DFT results

[r2SCAN] Ir-Zn-In-Sn compound Ir4Zn2InSn (space group P4/mmm): B0 = 218 GPa